barium palladium americium oxide (Ba2PdAmO6) (Fm-3m) | DFT-r2SCAN | unit cell volume: 585.6 Å³ | number of atoms in the cell: 40
CsCl-type MgLa | DFT-PBEsol | unit cell volume: 59.60 Å³ | number of formula units Z: 1
Ti-V-Co compound Ti2V2Co (I4/mmm) | DFT-r2SCAN | cell volume V: 139.1 Å³ | number of atoms in the cell: 10
sodium niobium nitride (NaNbN2) (Cm) | r2SCAN+rVV10 | unit cell volume (8 atoms): 95.52 Å³
Li2CuN (P63/mmc) | DFT-r2SCAN | volume of the conventional unit cell (Z = 2): 71.60 Å³
magnesium zinc tin oxide (MgZnSn2O6) (R3) | rigid-ion Morse (force field) | cell volume (hexagonal axes): 337.6 Å³ | number of atoms in the cell: 30
C7H5FeNO5 (P21/c) | r2SCAN+rVV10 | volume of the conventional unit cell (Z = 4): 724.3 Å³ | volume per atom: 9.530 Å³
CdSnO3 (R32) | DFT-PBE | unit cell volume (hexagonal axes): 404.7 Å³ | number of atoms in the cell: 30
AuF2 (Cmce) | HSE06+D3(BJ) | unit-cell volume: 192.8 Å³ | number of formula units Z: 4
Mg-Hf-Zr compound Mg3Hf3Zr (P63/m) | DFT-r2SCAN | unit cell volume: 309.9 Å³ | number of formula units Z: 2
lithium dysprosium antimonide (Li3DySb2) (P-3m1) | DFT-r2SCAN | unit cell volume: 127.3 Å³ | number of atoms in the cell: 6
yttrium bismuth oxide (Y3BiO6) (Cmc21) | DFT-r2SCAN | conventional cell volume: 578.0 Å³ | number of atoms in the cell: 40 | volume per atom: 14.45 Å³
LiSn3BiTe5 (R3m) | PET-OMAD-S (machine-learned potential) | unit cell volume (hexagonal axes, 30 atoms): 903.7 Å³
cobalt vanadium selenide (CoVSe4) (Cmmm) | AM05 | cell volume V: 222.8 Å³ | number of atoms in the cell: 12
Ag2HgSiS4 (Pmn21) | DFT-r2SCAN | unit-cell volume: 357.8 Å³ | number of atoms in the cell: 16
Mn-Hf-Sn compound Mn2HfSn (Fm-3m) | DFT-r2SCAN | unit cell volume (Z = 4): 274.4 Å³
Tl5S2I (P4/mbm) | r2SCAN+rVV10 | unit-cell volume: 510.2 Å³ | number of atoms in the cell: 16
Pb4Se3Te (Pmmm) | GFN1-xTB (tight binding) | cell volume: 216.5 Å³ | number of atoms in the cell: 8
SrMg2V2O8 (R3m) | SevenNet-l3i5 (machine-learned potential) | unit-cell volume (hexagonal axes, 39 atoms): 506.6 Å³
Cd2SiO4 (Fd-3m) | SevenNet-l3i5 (machine-learned potential) | unit cell volume: 685.6 Å³ | number of atoms in the cell: 56
calcium iridium manganese silicide (CaIrMnSi2) (I-4m2) | r2SCAN+rVV10 | volume of the unit cell (Z = 2): 163.8 Å³ | volume per atom: 16.38 Å³
MnCoIrSn (Pmmm) | MS-B86bl (remark: doubtful: it relaxed to a cell whose proportions differ from the given one's by over 8%) | unit cell volume (Z = 1): 58.31 Å³ | volume per atom: 14.58 Å³
NaAgZn4Sc2O8 (P-3m1) | DFT-r2SCAN | unit cell volume: 196.2 Å³ | number of atoms in the cell: 16
magnesium zinc phosphide (MgZn2P2) (P-3m1) | DFT-PBE | volume of the unit cell: 88.20 Å³ | number of formula units Z: 1